We ran r2SCAN on ordered MgMo$_{0.25}$W$_{0.75}$N$_2$ in Imm2 and found that its mean interatomic distance between tungsten and its 6 nearest neighbouring atoms is 2.124 angstrom.